Calculated properties

| compound | symmetry | theory | reflectance (450 nm) [%] | reflectance (550 nm) [%] | reflectance (633 nm) [%] | reflectance (650 nm) [%] |
|---|---|---|---|---|---|---|
| Sc₄AsTe₃ | Cmmm | DFT (r2SCAN) | 26 | 28 | 27 | 27 |